Computed values

titanium platinum aluminum carbide Ti3PtAl2C (space group Fd-3m) / r²SCAN / convex hull distance ΔE_hull 0.0 meV atom⁻¹ / energy of cohesion 5.89 eV per atom / electronic density of states at the Fermi level N(E_F) 0.85 per eV per atom / bare electronic specific heat coefficient γ 13.93 mJ/(mol K²) / D_calc 6.88 g/cc / E_form (SOC) -0.959 eV per atom
vanadium molybdenum germanide V6Mo5Ge (space group Immm) / r²SCAN / convex hull distance ΔE_hull 44 meV atom⁻¹ / energy of cohesion 5.18 eV per atom / electronic density of states at the Fermi level N(E_F) 0.61 per eV per atom / bare electronic specific heat coefficient γ 17.4 mJ/(mol K²) / D_calc 8.35 g/cc
intermetallic Y3RhPd2 (space group P4/mmm) / r²SCAN / convex hull distance ΔE_hull 20 meV atom⁻¹ / energy of cohesion 5.22 eV per atom / electronic density of states at the Fermi level N(E_F) 0.58 per eV per atom / bare electronic specific heat coefficient γ 8.22 mJ/(mol K²) / D_calc 7.71 g/cc
nickel rhodium zinc boride NiRh5Zn2B2 (space group P4/mbm) / r²SCAN / convex hull distance ΔE_hull 62 meV atom⁻¹ / energy of cohesion 5.04 eV per atom / electronic density of states at the Fermi level N(E_F) 0.36 per eV per atom / bare electronic specific heat coefficient γ 8.6 mJ/(mol K²) / D_calc 9.96 g/cc